Cu2MgMnS4 (I-42m) (at 300 K) was studied in r²SCAN, where its frequency below which heat is carried (50%) equals 44 cm-1 and its frequency below which heat is carried (90%) equals 91 cm-1.